Calculated properties

DFT (r2SCAN) predicts that Cu2MnAlSe4 (copper manganese aluminum selenide) (I-4) has an isochoric heat capacity (50 K) of 65.6 J/(mol K), an isochoric heat capacity (100 K) of 127.2 J/(mol K), an isochoric heat capacity (200 K) of 173.6 J/(mol K), an isochoric heat capacity (298 K) of 186.4 J/(mol K), an isochoric heat capacity (600 K) of 196.0 J/(mol K) and an isochoric heat capacity (1000 K) of 198.4 J/(mol K). r2SCAN+rVV10 gives ordered Hg0.5Cd0.5Te (Pmn21) an isochoric heat capacity (50 K) of 28.8 J/(mol K), an isochoric heat capacity (100 K) of 42.0 J/(mol K), an isochoric heat capacity (200 K) of 47.6 J/(mol K), an isochoric heat capacity (298 K) of 48.8 J/(mol K), an isochoric heat capacity (600 K) of 49.6 J/(mol K) and an isochoric heat capacity (1000 K) of 49.8 J/(mol K). DFT (r2SCAN) predicts that Mg4Ir7As6 (magnesium iridium arsenide) (Im-3m) has an isochoric heat capacity (50 K) of 124 J/(mol K), an isochoric heat capacity (100 K) of 267 J/(mol K), an isochoric heat capacity (200 K) of 371 J/(mol K), an isochoric heat capacity (298 K) of 398 J/(mol K), an isochoric heat capacity (600 K) of 418 J/(mol K) and an isochoric heat capacity (1000 K) of 422 J/(mol K). DFT (r2SCAN) gives LuN (lutetium nitride) (Fm-3m) an isochoric heat capacity (50 K) of 8.8 J/(mol K), an isochoric heat capacity (100 K) of 20.2 J/(mol K), an isochoric heat capacity (200 K) of 34.4 J/(mol K), an isochoric heat capacity (298 K) of 41.2 J/(mol K), an isochoric heat capacity (600 K) of 47.4 J/(mol K) and an isochoric heat capacity (1000 K) of 49.0 J/(mol K).